According to r2SCAN+rVV10, RbI(100) (Fm-3m)/Sr3P4(110) (Fdd2) has an interfacial work of separation of 0.44 J/m², a minimum atom–atom distance between film and substrate of 3.17 Å and an interface dipole potential of -1.15 eV.
At the r2SCAN+rVV10 level, Mg2SiO4(101) (Pnma)/Cu2CdGeSe4(001) (I-42m) shows an interfacial work of separation of 0.86 J/m², a minimum atom–atom distance between film and substrate of 1.91 Å and an interface dipole potential of -0.76 eV.